## CsTh$_{2}$As$_{3}$ [P-3m1]
rev-vdW-DF2 results
heat of formation: -1.11 eV/atom

## PtAl6Si2 [P-62m]
DFT-r2SCAN results
heat of formation: -0.24 eV/atom